r2SCAN+U shifted to the HSE06 gap gives Ni₂Se₃O₈ in #15 a refractive index n (λ → ∞) of 1.93, an electronic contribution to the dielectric constant of 3.73, a RI at 589 nm of 1.98, a double refraction at long wavelengths of 0.169, a birefringence at 589 nm of 0.191 and a Vd of 29.